DFT results

Ca2PtH4 (Pmmn) was studied in r2SCAN meta-GGA, where its electron density of states mass equals 1.2 m_e, its effective density of conduction states at 300 K equals 3.3e+19 per cm³, its distance to the next conduction band equals 0.22 eV, its hole mass equals 1.4 m_e, its hole density of states mass equals 3.7 m_e and its effective density of valence states at 300 K equals 1.8e+20 per cm³.
KSr₂Cd₂Sb₃ (Pnma) was studied in r²SCAN+rVV10, where its electron density of states mass equals 0.36 m_e, its effective density of conduction states at 300 K equals 5.5e+18 per cm³, its distance to the next conduction band equals 0.37 eV, its hole mass equals 0.47 m_e, its hole density of states mass equals 0.58 m_e and its effective density of valence states at 300 K equals 1.1e+19 per cm³.
TlAlV2O8 (C2/m) was studied in r2SCAN meta-GGA, where its electron density of states mass equals 4.0 m_e, its effective density of conduction states at 300 K equals 2e+20 per cm³, its distance to the next conduction band equals 1.05 eV, its hole mass equals 1.5 m_e, its hole density of states mass equals 1.6 m_e and its effective density of valence states at 300 K equals 4.9e+19 per cm³.
CsPuMo₂O₈ (P3̄m1) was studied in r2SCAN meta-GGA, where its electron density of states mass equals 7.3 m_e, its effective density of conduction states at 300 K equals 5e+20 per cm³, its distance to the next conduction band of its spin equals 0.00 eV, its distance to the conduction bottom of the other spin equals 0.39 eV, its hole density of states mass equals 25 m_e and its effective density of valence states at 300 K equals 3.1e+21 per cm³.
Ba₄Ir₆O₁₉ (I23) was studied in HSE06 hybrid DFT, where its electron density of states mass equals 8.6 m_e, its effective density of conduction states at 300 K equals 6.3e+20 per cm³, its hole mass equals 7.9 m_e, its hole density of states mass equals 7.5 m_e and its effective density of valence states at 300 K equals 5.2e+20 per cm³.
K3LiMo2O8 (P-3m1) was studied in r2SCAN meta-GGA, where its electron density of states mass equals 17 m_e, its effective density of conduction states at 300 K equals 1.8e+21 per cm³, its distance to the next conduction band equals 0.00 eV, its hole mass equals 4.7 m_e, its hole density of states mass equals 9.3 m_e and its effective density of valence states at 300 K equals 7.2e+20 per cm³.
Within r2SCAN meta-GGA, Pb₈Zr₅Ti₃O₂₄ (Pm) is found to have an electron density of states mass of 5.0 m_e, an effective density of conduction states at 300 K of 2.8e+20 per cm³, a distance to the next conduction band of 0.09 eV, a hole mass of 0.69 m_e, a hole density of states mass of 0.74 m_e and an effective density of valence states at 300 K of 1.6e+19 per cm³.
Within r2SCAN meta-GGA, Na₃O(OH) (Ima2) is found to have an electron density of states mass of 0.43 m_e, an effective density of conduction states at 300 K of 7e+18 per cm³, a distance to the next conduction band of 3.62 eV, a hole mass of 5.5 m_e, a hole density of states mass of 20 m_e and an effective density of valence states at 300 K of 2.3e+21 per cm³.
Within r²SCAN+rVV10, Nb₂Te₉ (P1̄) is found to have an electron density of states mass of 2.5 m_e, an effective density of conduction states at 300 K of 9.7e+19 per cm³, a distance to the next conduction band of 0.00 eV, a hole mass of 2.7 m_e, a hole density of states mass of 3.0 m_e and an effective density of valence states at 300 K of 1.3e+20 per cm³.
Ba₂NCl (R3m) was studied in r²SCAN+rVV10, where its electron density of states mass equals 1.6 m_e, its effective density of conduction states at 300 K equals 4.9e+19 per cm³, its distance to the next conduction band equals 1.94 eV, its hole mass equals 7.0 m_e, its hole density of states mass equals 20 m_e and its effective density of valence states at 300 K equals 2.2e+21 per cm³.
Within r²SCAN+U+rVV10, MoOF (P3m1) is found to have an electron density of states mass of 11 m_e, an effective density of conduction states at 300 K of 9.2e+20 per cm³, a distance to the next conduction band of its spin of 0.34 eV, a hole mass of 9.1 m_e, a hole density of states mass of 18 m_e and an effective density of valence states at 300 K of 1.9e+21 per cm³.
Within r2SCAN meta-GGA, Li2HgInF8 (I-4m2) is found to have an electron density of states mass of 19 m_e, an effective density of conduction states at 300 K of 2e+21 per cm³, a distance to the next conduction band of its spin of 4.08 eV, a hole mass of 4.1 m_e, a hole density of states mass of 9.0 m_e and an effective density of valence states at 300 K of 6.8e+20 per cm³.
Ca₃Cr₂O₈ (C2) was studied in r²SCAN+U, where its electron density of states mass equals 9.3 m_e, its effective density of conduction states at 300 K equals 7.1e+20 per cm³, its distance to the next conduction band of its spin equals 0.01 eV, its distance to the conduction bottom of the other spin equals 0.92 eV, its hole mass equals 8.6 m_e and its hole density of states mass equals 7.3 m_e.
Bi₂TiO₅ (Cmc2₁) was studied in r2SCAN meta-GGA, where its electron density of states mass equals 0.58 m_e, its effective density of conduction states at 300 K equals 1.1e+19 per cm³, its distance to the next conduction band equals 0.49 eV, its hole mass equals 2.2 m_e, its hole density of states mass equals 2.5 m_e and its effective density of valence states at 300 K equals 1e+20 per cm³.
Ag₂CuF₄ (C2/m) was studied in r2SCAN meta-GGA, where its electron density of states mass equals 0.50 m_e, its effective density of conduction states at 300 K equals 8.9e+18 per cm³, its distance to the next conduction band of its spin equals 0.44 eV, its hole mass equals 2.6 m_e, its hole density of states mass equals 7.0 m_e and its effective density of valence states at 300 K equals 4.7e+20 per cm³.
Within r2SCAN meta-GGA, Cd₂Pd₃O₈ (R3̄m) is found to have an electron density of states mass of 3.8 m_e, an effective density of conduction states at 300 K of 1.9e+20 per cm³, a distance to the next conduction band of 0.27 eV, a hole mass of 3.0 m_e, a hole density of states mass of 5.1 m_e and an effective density of valence states at 300 K of 2.9e+20 per cm³.
Within r2SCAN meta-GGA, GaPO₄ (P2₁) is found to have an electron density of states mass of 0.55 m_e, an effective density of conduction states at 300 K of 1e+19 per cm³, a distance to the next conduction band of 1.60 eV, a hole mass of 6.3 m_e, a hole density of states mass of 17 m_e and an effective density of valence states at 300 K of 1.8e+21 per cm³.
Within r²SCAN+rVV10, BiGaTe₂ (R3̄m) is found to have an electron density of states mass of 0.80 m_e, an effective density of conduction states at 300 K of 1.8e+19 per cm³, a distance to the next conduction band of 0.00 eV, a hole mass of 0.056 m_e, a hole density of states mass of 0.26 m_e and an effective density of valence states at 300 K of 3.3e+18 per cm³.
NiHfF₆ (R3̄) was studied in r²SCAN+U, where its electron density of states mass equals 37 m_e, its effective density of conduction states at 300 K equals 5.6e+21 per cm³, its distance to the next conduction band of its spin equals 0.01 eV, its hole mass equals 19 m_e, its hole density of states mass equals 23 m_e and its effective density of valence states at 300 K equals 2.7e+21 per cm³.
Within r2SCAN meta-GGA, Ba₃Al₂F₁₂ (Pnnm) is found to have an electron density of states mass of 0.49 m_e, an effective density of conduction states at 300 K of 8.7e+18 per cm³, a distance to the next conduction band of 0.53 eV, a hole mass of 36 m_e, a hole density of states mass of 16 m_e and an effective density of valence states at 300 K of 1.6e+21 per cm³.
Bi₂Ge₂Te₅ (R3m) was studied in r²SCAN+rVV10, where its electron density of states mass equals 1.4 m_e, its effective density of conduction states at 300 K equals 4.2e+19 per cm³, its distance to the next conduction band equals 0.05 eV, its hole mass equals 1.0 m_e, its hole density of states mass equals 2.2 m_e and its effective density of valence states at 300 K equals 8.3e+19 per cm³.
Na₆O(AsO₄)Br (F4̄3m) was studied in r2SCAN meta-GGA, where its electron density of states mass equals 0.42 m_e, its effective density of conduction states at 300 K equals 6.7e+18 per cm³, its distance to the next conduction band equals 2.93 eV and its distance to the next valence band equals 0.00 eV.
La₄Cu₃MoO₁₂ (P2₁/m) was studied in r2SCAN meta-GGA, where its electron density of states mass equals 4.9 m_e, its effective density of conduction states at 300 K equals 2.8e+20 per cm³, its distance to the next conduction band of its spin equals 0.16 eV, its hole mass equals 11 m_e, its hole density of states mass equals 6.7 m_e and its effective density of valence states at 300 K equals 4.4e+20 per cm³.
Within r²SCAN+U, NiMn(PO₄)₂ (R3) is found to have an electron density of states mass of 5.7 m_e, an effective density of conduction states at 300 K of 3.4e+20 per cm³, a distance to the next conduction band of its spin of 0.00 eV, a distance to the conduction bottom of the other spin of 0.09 eV, a hole mass of 17 m_e and a hole density of states mass of 12 m_e.